| Crystal | Space group | Theory | Result |
|---|---|---|---|
| monoclinic Sc₆Se₂Te₇ | C2/m | rev-vdW-DF2 | volume of the unit cell 857.7 Å³; number of atoms in the cell 30 |
| B1 hafnium mononitride | - | MACE-MPA-0 (machine-learned potential) | volume of the unit cell 93.18 Å³; number of atoms in the cell 8 |
| rhombohedral strontium titanium oxide (SrTiO₃) | R3c | r2SCAN | unit cell volume (hexagonal axes, Z = 6) 358.6 Å³ |
| cubic Cd₂AuAg | Fm3̄m | r2SCAN | unit cell volume 299.6 Å³; number of formula units Z 4 |
| CdI2-type silicon disulfide | - | PET-OMat-S+D3(BJ) (machine-learned potential) | unit-cell volume (Z = 1) 53.86 Å³ |
| tetragonal Hf₄Ge₄SeS₃ | I4mm | LDA | volume of the conventional unit cell 404.7 Å³; number of atoms in the cell 24; volume per atom 16.86 Å³ |
| orthorhombic scandium monogermanide (ScGe) | Pnma | r2SCAN+SOC | unit cell volume (8 atoms) 152.3 Å³ |
| triclinic Ca₂Co₃O₈ | P1̄ | r2SCAN+U+rVV10 | unit-cell volume (13 atoms) 142.7 Å³; volume per atom 10.98 Å³ |
| HgZnSeTe | R3m | PBE | unit cell volume (hexagonal axes, 12 atoms) 359.2 Å³ |
| monoclinic ScNb₂O₆ | P2₁/c | r2SCAN | unit cell volume (Z = 2) 213.7 Å³; volume per atom 11.87 Å³ |
| Ca2Au2BiSb | P3m1 | r2SCAN | conventional cell volume (6 atoms) 152.1 Å³ |
| orthorhombic LiNi₂Rh | Cmmm | r2SCAN | volume of the unit cell 92.88 Å³; number of atoms in the cell 8 |
| tetragonal rubidium lanthanum tantalate (RbLaTa₂O₇) | P4/mmm | r2SCANh | unit cell volume (Z = 1) 168.0 Å³; volume per atom 15.27 Å³ |
| wurtzite CdTe | P63mc | BLYP | volume of the conventional unit cell (4 atoms) 155.3 Å³ |
| Pb2Sn2STe3 | C2/m | PET-MAD-S 1.6 (machine-learned potential) | volume of the unit cell 507.4 Å³; number of atoms in the cell 16; volume per atom 31.71 Å³ |
| tetragonal Pd₂AgAl | P4/mmm | MS-B86bl | conventional cell volume 60.07 Å³; number of atoms in the cell 4 |